rSCAN run on tetragonal Li2VTe2 [P-4m2] (remark: another spin order may be lower) finished: total magnetic moment per formula unit = 3.0 μB
r2SCAN run on HfTaC2 [R-3m] finished: magnetic moment per formula unit = 0.00 μB
HSE06 run on trigonal LiGa3N3H [P3m1] finished: net magnetic moment = 0.00 μB/formula unit
LDA run on cubic MoCo3 [Pm-3m] finished: total magnetic moment = 0.00 μB per formula unit
r2SCAN+D4 run on monoclinic LaTa2W2O11ClF [P21/m] (remark: the magnetic order is undecided) finished: magnetic moment per formula unit = 0.60 μB
r2SCAN run on hexagonal NbVNi2Sn2 [P63/mmc] finished: total spin moment = 2.12 μB per formula unit
r2SCAN run on monoclinic MgWO4 finished: net moment = 0.00 μB per formula unit
HSE12s run on orthorhombic BaGdGe2 [Cmcm] (remark: another spin order may be lower) finished: magnetic moment = 7.85 μB/formula unit
HSE06 run on tetragonal Mn2AlGa [P4/mmm] (remark: other calculations of this phase find no net moment) finished: magnetic moment per formula unit = 6.70 μB
r2SCAN run on monoclinic Sr2SnC3 [C2/m] (remark: the magnetic order is undecided) finished: magnetic moment = 0.19 μB/formula unit
r2SCAN+U run on triclinic NiTe4O12 [P1] finished: magnetic moment = 2.00 μB/formula unit
r2SCAN run on MnPd5 [P-62m] (remark: not the ground state) finished: magnetic moment = 5.58 μB per formula unit
r2SCAN run on orthorhombic RuO3 [Ama2] finished: total spin moment = 0.00 μB per formula unit
r2SCAN run on Ta2N [P-3m1] finished: net moment = 0.00 μB per formula unit
r2SCANh run on triclinic InHfTaO6 [P-1] finished: magnetic moment = 0.00 μB per formula unit
r2SCAN run on cubic Sc3MnO [Pm-3m] finished: magnetic moment = 3.79 μB per formula unit
r2SCAN run on tetragonal Zr2Ge2SbTe [P4mm] finished: net magnetic moment per formula unit = 0.00 μB
r2SCAN run on KBiP2O7 [Cmcm] finished: magnetic moment = 0.00 μB per formula unit
r2SCAN run on NaNbTeO6 [R3] finished: magnetic moment = 0.00 μB per formula unit
r2SCAN run on tetragonal Zr2Ru [P4/mmm] finished: total magnetic moment = 0.00 μB per formula unit
PBEsol run on V3FeAl2C2 [P3m1] (remark: another spin order may be lower) finished: total spin moment = 1.74 μB/formula unit
SCAN run on tetragonal BaSrCu4B4O12 [I422] (remark: not the ground state) finished: net magnetic moment = 4.00 μB/formula unit
TM run on MnFe4 [C2/m] (remark: another spin order may be lower) finished: magnetic moment per formula unit = 9.49 μB
PBEsol run on orthorhombic Au3PbSi [Amm2] finished: total magnetic moment = 0.00 μB per formula unit
r2SCAN run on rhombohedral Tl2Si(BO3)2 [R-3m] finished: net magnetic moment = 0.00 μB per formula unit
PBEsol run on monoclinic FrVTe2 [C2/c] finished: magnetic moment = 0.50 μB/formula unit
PBEsol run on orthorhombic Ni3Fe2Cu3 [Cmmm] (remark: another spin order may be lower) finished: net moment = 7.80 μB per formula unit
r2SCANh run on hexagonal InMo3Se3 [P63/m] finished: magnetic moment = 0.00 μB per formula unit
r2SCAN run on cubic Th4C3 [Pm-3m] finished: magnetic moment = 0.00 μB per formula unit
r2SCAN run on antiperovskite Ca3GeN (remark: the magnetic order is undecided) finished: magnetic moment = 0.56 μB/formula unit
TPSS run on BaLaFeTaO6 [Cm] finished: magnetic moment = 0.04 μB per formula unit
r2SCAN run on tetragonal LiMn2F6 [P42/mnm] finished: net moment = 9.0 μB/formula unit